Computed values

r2SCAN+U, scaled to measurement run on Cd4BeS5 in I-4 finished: Mn²⁺ luminescence energy from r2SCAN+U = 2.16 eV
r2SCAN+U, scaled to measurement run on CdC5N4H5Cl3 in P21/c finished: Mn²⁺ luminescence energy from r2SCAN+U = 1.87 eV